First-principles data

[DFT-r2SCAN] GaCu3 (space group I4/mmm): lightness in the CIE L*a*b* color space = 85, a* (CIELAB colour) = 6, colour coordinate b* = 13, CIELAB chroma = 14
[DFT-r2SCAN] Pt3TiLa2Ge4 (space group P-4m2): lightness in the CIE L*a*b* color space = 77, a* (CIELAB colour) = 0.00, colour coordinate b* = 7, CIELAB chroma = 7
[DFT-r2SCAN] CuCaBaGe3 (space group Fmmm): lightness in the CIE L*a*b* color space = 73, a* (CIELAB colour) = -3, colour coordinate b* = 4, CIELAB chroma = 5
[DFT-r2SCAN] Sc5AsS5 (space group C2/m): lightness in the CIE L*a*b* color space = 51, a* (CIELAB colour) = -3, colour coordinate b* = -11, CIELAB chroma = 12
[DFT-r2SCAN] Ta5Si3N (space group P63/mcm): lightness in the CIE L*a*b* color space = 79, a* (CIELAB colour) = 1, colour coordinate b* = 9, CIELAB chroma = 9
[r2SCAN+rVV10] C (carbon) (space group P6/mmm): lightness in the CIE L*a*b* color space = 55, a* (CIELAB colour) = 1, colour coordinate b* = 1, CIELAB chroma = 1
[DFT-r2SCAN] V2W (space group Fd-3m): lightness in the CIE L*a*b* color space = 83, a* (CIELAB colour) = -3, colour coordinate b* = 1, CIELAB chroma = 4
[r2SCAN+rVV10] Y6Sb3PSe2 (space group C2/m): lightness in the CIE L*a*b* color space = 63, a* (CIELAB colour) = 2, colour coordinate b* = -5, CIELAB chroma = 5
[DFT-r2SCAN] NiTmGe (space group Pnma): lightness in the CIE L*a*b* color space = 73, a* (CIELAB colour) = 2, colour coordinate b* = 6, CIELAB chroma = 6
[DFT-r2SCAN] InPdTm (space group P-62m): lightness in the CIE L*a*b* color space = 75, colour coordinate b* = -3, CIELAB chroma = 3
[DFT-r2SCAN] In7ZnMg4 (space group P-3m1): lightness in the CIE L*a*b* color space = 94, a* (CIELAB colour) = 0.00, colour coordinate b* = -1, CIELAB chroma = 1
[DFT-r2SCAN] TbIrIn (space group P-62m): lightness in the CIE L*a*b* color space = 74, a* (CIELAB colour) = 4, colour coordinate b* = -4, CIELAB chroma = 6